* tetragonal FeZn2 intermetallic (space group I4/mmm): PBEsol total magnetic moment 2.31 μB per formula unit
* orthorhombic silver iron sulfide (AgFeS2) (space group Pmc2_1): r2SCAN total magnetic moment 0.00 μB/formula unit
* rhombohedral rubidium iridium chloride (RbIrCl6) (space group R-3m): r²SCAN+rVV10 magnetic moment 0.00 μB per formula unit
* Na2AuCoO4 (space group Pm): HSE06 total spin moment 0.00 μB/formula unit
* orthorhombic Sr5(BO3)3Br (space group C222_1): PBE0 magnetic moment 0.00 μB per formula unit
* tetragonal K2OsO2Cl4 (space group I4/mmm): r²SCAN+rVV10 net moment per formula unit 0.00 μB
* NiAuBi2 (space group P-3m1): r²SCAN+rVV10 magnetic moment 0.00 μB/formula unit
* NaCl3 (space group R-3m): r²SCAN+rVV10 magnetic moment per formula unit 0.00 μB
* Sb2SeS2 (space group P21/m): PBEsol total magnetic moment 0.00 μB/formula unit
* Rb2SnF4 (space group Pnma): r2SCAN total spin moment 0.00 μB/formula unit
* rhombohedral indium vanadium telluride (InVTe3) (space group R-3m): HSE06+D3 total spin moment 0.00 μB per formula unit
* La3TiAl2O9 (space group Cmmm): PBEsol (remark: another spin order may be lower) magnetic moment 0.93 μB/formula unit
* Fe5CoSi2 (space group P-4m2): PBEsol net magnetic moment 9.19 μB/formula unit
* orthorhombic Sr2C6(CO3)F2 (space group Amm2): r²SCAN+rVV10 total magnetic moment 0.00 μB per formula unit
* HfCoNiSn (space group F-43m): r2SCAN magnetic moment 0.00 μB per formula unit
* CaHfS3 (space group Pnma): r²SCAN+rVV10 magnetic moment 0.00 μB/formula unit